DFT-r2SCAN run on Rh₂Ca₂Ge [#43] finished: E_above_hull = 13 meV/atom, cohesive energy = 4.48 eV per atom, density of states at the Fermi level = 0.40 per eV per atom, unenhanced Sommerfeld coefficient γ = 4.75 mJ/(mol K²), density = 5.70 g cm⁻³